Calculated properties

Li$_{4}$BrCl$_{3}$ [#221] by r2SCAN => total magnetic moment per atom 0.00 Bohr magnetons per atom
BiIBrCl [#62] by r2SCAN+D3 => total magnetic moment per atom 0.00 Bohr magnetons per atom
BeNi$_{4}$As [#26] by r2SCAN => total magnetic moment per atom 0.00 Bohr magnetons per atom
potassium vanadium trifluoride (KVF$_{3}$) [#20] by r2SCAN+U => total magnetic moment per atom 0.00 Bohr magnetons per atom
Mn4CuSn2Sb2 [Pmm2] by r2SCAN => total magnetic moment per atom 1.60 Bohr magnetons per atom
Na$_{3}$SbSeS$_{3}$ [#160] by HSE06 => total magnetic moment per atom 0.00 Bohr magnetons per atom
CaMnAsBi [#139], under biaxial strain of +4.5% in the (001) plane by LDA => total magnetic moment per atom 0.00 Bohr magnetons per atom
β-mercuric sulfide [#216] by HSE06+D3 => total magnetic moment per atom 0.00 Bohr magnetons per atom